Simulation summary

Ta3Pd2Pt2 (Cmmm) was studied in r2SCAN, where its number of electrons in occupied 5d states per Ta atom equals 3.9, its occupied Ta 5d band centre relative to E_F equals -2.60 eV, its number of electrons in occupied 4d states per Pd atom equals 9.2, its occupied Pd 4d band centre relative to E_F equals -3.61 eV, its number of electrons in occupied 5d states per Pt atom equals 8.8 and its occupied Pt 5d band centre relative to E_F equals -4.20 eV.
rhombohedral PdCoO2(0001) on a rhombohedral Y6WO12(10-11) substrate was studied in r2SCAN+rVV10 (remark: this method failed a lab check: work of separation), where its ideal work of separation (W_sep) equals 1.97 J/m2.